Compound & Symmetry & Functional & Result \\
\hline
cesium potassium uranium selenide (CsKUSe$_4$) & Cmcm, orthorhombic & r2SCAN+rVV10 & energy above hull 90 meV/atom; cohesive energy 3.96 eV/atom; density 4.84 g/cm³; formation energy with spin-orbit coupling -1.335 eV/atom \\
chromium tin ruthenium oxide (CrSnRuO$_6$) & P4$_2$nm, tetragonal & r2SCAN+U & energy above hull 39 meV/atom; density 6.22 g/cm³; formation energy with spin-orbit coupling -1.749 eV/atom \\
MgCo2V2O8 & Pm & r2SCAN+U & energy above hull 84 meV/atom; density 4.02 g/cm³ \\
bismuth indium selenide (BiInSe$_3$) & Pnma, orthorhombic & r2SCAN+rVV10 & energy above hull 0.0 meV/atom; cohesive energy 3.22 eV/atom; density 6.81 g/cm³; formation energy with spin-orbit coupling -0.510 eV/atom \\
C$_{16}$H$_{10}$ClNO$_2$ & P$\bar{1}$, triclinic & r2SCAN+rVV10 & energy above hull 278 meV/atom; cohesive energy 5.38 eV/atom; density 1.53 g/cm³ \\
K$_2$TlSbI$_6$ & R3, rhombohedral & r2SCAN+rVV10 & energy above hull 45 meV/atom; cohesive energy 2.51 eV/atom; density 4.28 g/cm³; formation energy with spin-orbit coupling -0.907 eV/atom \\
LiNiGeO$_4$ & Imma, orthorhombic & r2SCAN+U & energy above hull 7 meV/atom; density 5.00 g/cm³ \\
magnesium iron gallium oxide (MgFeGaO$_4$) & Imma, orthorhombic & r2SCAN+U & energy above hull 38 meV/atom; density 4.78 g/cm³ \\
strontium nickel niobium oxide (Sr$_3$NiNb$_2$O$_9$) & P$\bar{3}$m1, trigonal & r2SCAN+U & energy above hull 0.0 meV/atom; density 5.64 g/cm³ \\
cesium silver hydride (Cs$_2$AgH$_3$) & C2/c, monoclinic & DFT-r2SCAN & energy above hull 11 meV/atom; cohesive energy 2.05 eV/atom; density 4.00 g/cm³ \\
NaTl2TaS4 & Pmn21 & r2SCAN+rVV10 & energy above hull 57 meV/atom; cohesive energy 4.23 eV/atom; density 5.25 g/cm³; formation energy with spin-orbit coupling -0.879 eV/atom \\
BaCoAtO$_6$ & P312, trigonal & r2SCAN+U & energy above hull 35 meV/atom; density 6.12 g/cm³; formation energy with spin-orbit coupling -1.207 eV/atom \\